orthorhombic CaZrO3(100) deposited on pyrochlore La2Zr2O7(110); r²SCAN+rVV10; work of separation: 1.06 J/m²; shortest distance across: 2.15 Å; interface dipole: 0.308 eV
Mo3Ni2O8 (P63mc); r²SCAN; energy of formation: -1.83 eV per atom
ScPS4 (P-1); r²SCAN+rVV10; rms displacement along one axis at 0 K (Sc): 0.050 Å; rms displacement along one axis at 0 K (P): 0.048 Å; rms displacement along one axis at 0 K (S): 0.055 Å
LaTlGeSe4 (Pbca), La(Tl), in the growth limit that most favours this defect; r²SCAN+rVV10 with HSE06 band edges (remark: further charges may be stable); formation energy with Fermi level in mid gap: 1.44 eV